Within SG4, Al3CoPt [P21/m] is found to have a cell volume V of 146.0 Å³ and a number of atoms in the cell of 10. IrCo2Si3 [P4/mmm] was studied in DFT-PBEsol, where its unit cell volume (6 atoms) equals 67.82 Å³ and its volume per atom equals 11.30 Å³. Within MACE-MPA-0 (machine-learned potential), CaBa3N2O [P4/mmm] is found to have a unit cell volume of 174.0 Å³ and a number of atoms in the cell of 7. NbTi2Ge [P21/m] was studied in PET-MAD-S 1.6 (machine-learned potential), where its volume of the unit cell (8 atoms) equals 130.6 Å³. Within DFT-PBEsol, monocalcium gallate [Fd-3m] is found to have a conventional cell volume of 656.6 Å³ and a number of atoms in the cell of 56. chalcopyrite silver indium ditelluride was studied in DFT-r2SCAN, where its volume of the unit cell equals 544.9 Å³, its number of formula units Z equals 4 and its volume per atom equals 34.06 Å³. Within DFT-r2SCAN, AlTa8P3 [P422] is found to have a cell volume (Z = 1) of 189.6 Å³. wurtzite magnesium selenide was studied in BLYP, where its cell volume V equals 112.6 Å³ and its number of atoms in the cell equals 4. spinel Ti2CuS4 was studied in DFT-PBEsol, where its conventional cell volume (56 atoms) equals 961.0 Å³. Within PET-OMat-S+D3(BJ) (machine-learned potential), InGaAl2S6 [Cm] is found to have a unit cell volume of 397.4 Å³ and a number of formula units Z of 2. SnCoFeTi [F-43m] was studied in DFT-PBEsol, where its cell volume equals 214.4 Å³ and its number of formula units Z equals 4. Within DFT-PBEsol, Ni2FeTaO6 [R3] is found to have a unit cell volume (hexagonal axes, 30 atoms) of 303.5 Å³. Within r2SCAN+rVV10, CuIrLa [Imma] is found to have a unit cell volume (12 atoms) of 217.0 Å³. Within HSE12s, Ba5In [P4/mmm] is found to have a unit cell volume of 349.2 Å³ and a number of formula units Z of 1. Zn6CuRuSr2 [C2/m] was studied in DFT-PBEsol, where its unit cell volume equals 401.6 Å³, its number of atoms in the cell equals 20 and its volume per atom equals 20.08 Å³. VInP2I2 [P-6m2] was studied in vdW-DF-cx, where its conventional cell volume equals 154.0 Å³ and its number of formula units Z equals 1.